{"formula": "Sc2VMoC4", "sg": "P63/mmc", "xc": "r2SCAN meta-GGA", "formation energy from the elements [eV/atom]": -0.55}
{"formula": "CsNaCrCl6", "sg": "P312, No. 149", "case": "on the lattice of CsNaMoCl6", "xc": "DFT (PBEsol)", "density of states within about 0.2 eV of the Fermi energy [states/eV per atom]": 0.839, "spin polarization near E_F [%]": 99.94, "largest local magnetic moment (spin contribution) [Bohr magnetons]": 1.986}
{"formula": "Sn4C2TeSe", "sg": "P-6m2", "xc": "r2SCAN meta-GGA", "density of states within about 0.2 eV of the Fermi energy [states/eV per atom]": 0.395, "Voigt–Reuss–Hill shear modulus [GPa]": 33.82, "Young's modulus (Voigt–Reuss–Hill average) [GPa]": 89.18, "C11 [GPa]": 114.1, "C12 [GPa]": 59.66, "C13 [GPa]": 64.15}
{"formula": "P-3m1 Mg3Sb2(0001) on R-3m TlBiTe2(0001)", "xc": "r²SCAN+rVV10 with HSE06 band edges", "VBO (film − the substrate) [eV]": 0.220, "CBO (film − the substrate) [eV]": 0.542}
{"formula": "Nb3SeBr7", "sg": "P3m1", "case": "at 600 K", "xc": "r²SCAN+rVV10", "κ_L [W/(m·K)]": 2.0, "κ_L (isotopically pure) [W/(m·K)]": 2.0, "lattice thermal conductivity of a polycrystal with 100 nm grains [W/(m·K)]": 1.5, "thermal diffusivity α (lattice only) [mm²/s]": 1.2, "isochoric heat capacity per unit volume [MJ/(m³ K)]": 1.58, "heat-capacity-weighted mean anharmonic linewidth relative to frequency (%)": 2.1}
{"formula": "MoBr3", "sg": "Pmmn", "case": "neutral Mo vacancy, 32-atom cell", "xc": "rVV10", "net magnetic moment of the simulation cell (spin only) [Bohr magnetons]": 0.000, "largest local magnetic moment (spin contribution) [Bohr magnetons]": 1.835}
{"formula": "Hf2TiN", "sg": "Immm", "xc": "r²SCAN+DMFT at 600 K with a fixed double counting, paramagnetic", "energy gap from paramagnetic DMFT [eV]": 0.0, "m*/m_DFT from DMFT": 1.10, "DMFT Sommerfeld coefficient C_el/T per formula unit [mJ/(mol K²)]": 4.2, "largest instantaneous local magnetic moment along one axis from DMFT [Bohr magnetons]": 1.52, "largest long-lived local moment along one axis in paramagnetic DMFT [Bohr magnetons]": 0.10}
{"formula": "WOCl4", "sg": "I4", "xc": "HSEsol", "lattice parameter a [Å]": 8.928, "lattice parameter c [Å]": 3.902, "measured": "a = 8.463, c = 3.989 Å (tetragonal, X-ray powder diffraction)"}